NaMg4V3O12 in I-42d by r²SCAN => C11 210 GPa, C12 94.2 GPa, C13 81.0 GPa, C33 149 GPa, C44 61.5 GPa, C66 65.2 GPa
C3H5N5 in P21/c by r2SCAN+rVV10 => n(C 2p) per atom summed over filled states 2.1, VBM-referenced center of mass of the occupied C 2p partial DOS -6.01 eV, n(H 1s) per atom summed over filled states 0.6, VBM-referenced center of mass of the occupied H 1s partial DOS -7.17 eV, n(N 2p) per atom summed over filled states 4.0, VBM-referenced center of mass of the occupied N 2p partial DOS -4.19 eV
Ru2RhCoAl4 in R3m by GGA-PBEsol => E_f -0.8 eV atom⁻¹
Be4SeTe3 in P-4m2, Sb substitutional on Te (SbTe), site 1a at 0 0 0 by r2SCAN with HSE06 band edges => transition level ε(−/0) measured from the VBM 0.47 eV, transition level ε(−/0) measured down from the CBM 2.16 eV
AsC2InTa4 in P-6m2, neutral In monovacancy (VIn), 32-atom cell by HSE06 => DOS near EF (about ±0.4 eV) 0.302 states/eV per atom
FeSe2 in Pa-3, S on Se's site by r2SCAN with HSE06 band edges => no. of unpaired electrons for defect charge +1 1, no. of unpaired electrons for defect charge 0 0.00
Hf2VMoGa2 in P-4m2 by PET-OMat-S (machine-learned potential) => bulk modulus B 148 GPa
amorphous Ge26Sn10Se64 by r2SCAN+rVV10 (remark: a learned potential made the glass; this method failed its lab check; its conductivities tend to be low) => Allen-Feldman thermal conductivity at 600 K 0.154 W/(m·K)
BaCuGdS2Se in Cmcm by r2SCAN+rVV10 shifted to the HSE06 gap => RI (long-wavelength limit) 2.48, ε∞ 6.13, refractive index n (λ = 589 nm) 2.65, zero-frequency electronic birefringence Δn(0) 0.089, Δn at 589 nm 0.111, direct absorption onset at α = 1 μm⁻¹ 2.60 eV
strontium indium sulfide (SrIn2S4) in Cccm by r2SCAN+rVV10 => energy above the hull (EAH) 16 meV/atom, crystal binding energy relative to isolated atoms 4.07 eV atom⁻¹, ρ_calc 4.12 g/cm³
fcc Pt(111)/orthorhombic Cu2GeTe3(010) interface, fit 3 by r2SCAN+rVV10 => W_sep 1.94 J m⁻², shortest film–substrate distance 2.55 Å, ΔΦ (film relative to the substrate) 1.15 eV
La3RhSe2 in I4/mmm by BEEF-vdW (remark: doubtful: it includes the strain energy of another functional's geometry) => E_f -1.5 eV atom⁻¹